{"formula": "CsGdMnSe3", "sg": "Cmcm", "case": "evaluated at temperature T = 300 K", "xc": "r2SCAN+rVV10", "median mean free path of heat-carrying phonons [nm]": 13, "v_median of heat-carrying phonons [km s⁻¹]": 1.4, "τ_median of heat-conducting phonons [ps]": 9.3}
{"formula": "C8H5FeNO2S", "sg": "P21/m", "xc": "r2SCAN+rVV10", "bulk modulus B [GPa]": 12}
{"formula": "Fm-3m TaN(100) on P63mc MgTe(10-10)", "xc": "r2SCAN+rVV10 with HSE06 band edges", "remark": "this method failed a lab check: a barrier's change between two metals on one substrate", "φ_Bn [eV]": 1.08, "φ_Bp [eV]": 2.03}
{"formula": "Cu3VS2Te2", "sg": "Cmm2", "xc": "mBEEF", "hole eff. mass (directional harmonic avg.) [m_0]": 0.462}
{"formula": "SrCa2S3", "sg": "P-3m1", "case": "evaluated at temperature T = 600 K", "xc": "r2SCAN meta-GGA", "median mean free path of heat-carrying phonons [nm]": 12, "v_median of heat-carrying phonons [km s⁻¹]": 2.8, "τ_median of heat-conducting phonons [ps]": 4.2}
{"formula": "Sr3Ru4Ga4", "sg": "I-43m", "xc": "r2SCAN meta-GGA", "intraband plasma frequency [eV]": 1.54, "Fermi velocity v_F (rms) [×10⁵ m/s]": 2.69, "figure of merit ρ_0λ [×10⁻¹⁶ Ω m²]": 58.9}
{"formula": "B2 NiAl", "sg": "Pm-3m", "case": "Cd substituting for Ni, 1 in 16", "xc": "MACE-MPA-0 (machine-learned potential)", "ΔE_sub [eV]": 2.8}
{"formula": "InP", "case": "sulfur–oxygen defect pair (SP–OP)", "xc": "HSE06 hybrid DFT", "metastable trap level E_t − E_v (2+/+) [eV]": 0.96, "metastable trap depth E_c − E_t (2+/+) [eV]": 0.39}